| Formula | Symmetry | Theory | Result |
|---|---|---|---|
| Sr2Zn5Ga | Cmcm, #63 | r²SCAN | electrons per atom (filled shells, Zn 3d) 10; band centre from the Fermi level (filled shells, Zn 3d) -7.35 eV; electrons per atom (filled shells, Ga 4s) 1.7; band centre from the Fermi level (filled shells, Ga 4s) -6.00 eV; electrons per atom (filled shells, Ga 4p) 3.3; band centre from the Fermi level (filled shells, Ga 4p) -1.59 eV |
| YIr3Si7 | R-3c | r²SCAN | electrons per atom (filled shells, Y 4d) 2.1; band centre from the Fermi level (filled shells, Y 4d) -4.45 eV; electrons per atom (filled shells, Ir 5d) 8.0; band centre from the Fermi level (filled shells, Ir 5d) -4.72 eV; electrons per atom (filled shells, Si 3p) 2.7; band centre from the Fermi level (filled shells, Si 3p) -5.49 eV |
| ordered SnSe0.75S0.25 | P2/c, #13 | r²SCAN+rVV10 | electrons per atom (filled shells, Sn 5s) 1.9; band centre from the Fermi level (filled shells, Sn 5s) -6.40 eV; electrons per atom (filled shells, Sn 5p) 1.7; electrons per atom (filled shells, Se 4p) 4.5; band centre from the Fermi level (filled shells, Se 4p) -3.72 eV; electrons per atom (filled shells, S 3p) 4.6 |
| CrTiVSe4 | Cm, #8 | r²SCAN | electrons per atom (filled shells, Se 4p) 4.6; band centre from the valence band top (filled shells, Se 4p) -3.78 eV |
| C2H7K2NO13V2 | P-1, #2 | r²SCAN+U+rVV10 | electrons per atom (filled shells, O 2p) 4.5; band centre from the valence band top (filled shells, O 2p) -3.76 eV; electrons per atom (filled shells, N 2p) 3.8; band centre from the valence band top (filled shells, N 2p) -7.89 eV; electrons per atom (filled shells, H 1s) 0.5; band centre from the valence band top (filled shells, H 1s) -7.04 eV |
| Sr3In2O5F2 | I4/mmm, #139 | r²SCAN | electrons per atom (filled shells, In 5s) 0.5; band centre from the valence band top (filled shells, In 5s) -5.52 eV; electrons per atom (filled shells, In 5p) 0.7; band centre from the valence band top (filled shells, In 5p) -3.42 eV; electrons per atom (filled shells, O 2p) 5.1; band centre from the valence band top (filled shells, O 2p) -1.99 eV |
| Na2ReCl6 | R-3, #148 | r²SCAN+rVV10 | electrons per atom (filled shells, Re 5d) 4.9; band centre from the valence band top (filled shells, Re 5d) -3.04 eV; electrons per atom (filled shells, Cl 3p) 5.5; band centre from the valence band top (filled shells, Cl 3p) -2.81 eV |
| K12PaO7 | R-3 | r²SCAN+rVV10 | electrons per atom (filled shells, O 2p) 5.1; band centre from the Fermi level (filled shells, O 2p) -2.36 eV |
| PtCuIn | P4/nmm, #129 | r²SCAN | electrons per atom (filled shells, Pt 5d) 9.1; band centre from the Fermi level (filled shells, Pt 5d) -3.44 eV; electrons per atom (filled shells, Cu 3d) 9.8; band centre from the Fermi level (filled shells, Cu 3d) -2.79 eV; electrons per atom (filled shells, In 5s) 1.2; band centre from the Fermi level (filled shells, In 5s) -6.09 eV |
| AgTeSeBr | P21/c | r²SCAN+rVV10 | electrons per atom (filled shells, Se 4p) 4.3; band centre from the valence band top (filled shells, Se 4p) -3.02 eV; electrons per atom (filled shells, Br 4p) 5.5; band centre from the valence band top (filled shells, Br 4p) -2.36 eV |
| La3Pd2Au9 | Immm, #71 | r²SCAN | electrons per atom (filled shells, Au 5d) 9.7; band centre from the Fermi level (filled shells, Au 5d) -4.63 eV |
| Y2ScRu | Pnma | r²SCAN | electrons per atom (filled shells, Y 4d) 2.0; band centre from the Fermi level (filled shells, Y 4d) -1.68 eV; electrons per atom (filled shells, Sc 3d) 1.7; band centre from the Fermi level (filled shells, Sc 3d) -1.61 eV; electrons per atom (filled shells, Ru 4d) 7.6; band centre from the Fermi level (filled shells, Ru 4d) -2.20 eV |
| PdZnIn | Cmcm, #63 | r²SCAN | electrons per atom (filled shells, In 5p) 2.4; band centre from the Fermi level (filled shells, In 5p) -3.35 eV |
| Sc4BiAsSe2 | P2/m | r²SCAN | electrons per atom (filled shells, As 4s) 1.6; band centre from the Fermi level (filled shells, As 4s) -11.53 eV; electrons per atom (filled shells, As 4p) 4.1; band centre from the Fermi level (filled shells, As 4p) -3.43 eV; electrons per atom (filled shells, Se 4p) 4.8; band centre from the Fermi level (filled shells, Se 4p) -4.93 eV |
| BaSrAu2Bi2 | P-3m1 | r²SCAN+rVV10 | electrons per atom (filled shells, Bi 6p) 4.4; band centre from the Fermi level (filled shells, Bi 6p) -2.67 eV |
| V7Ni | I4/mmm, #139 | r²SCAN | electrons per atom (filled shells, V 3d) 4.0; band centre from the Fermi level (filled shells, V 3d) -1.56 eV; electrons per atom (filled shells, Ni 3d) 8.7; band centre from the Fermi level (filled shells, Ni 3d) -2.72 eV |